Calculated properties

At the r²SCAN+rVV10 level, Sb7 Te1 (P3m1, no. 156) shows a volume of the unit cell (Z = 1) of 244.2 Å³.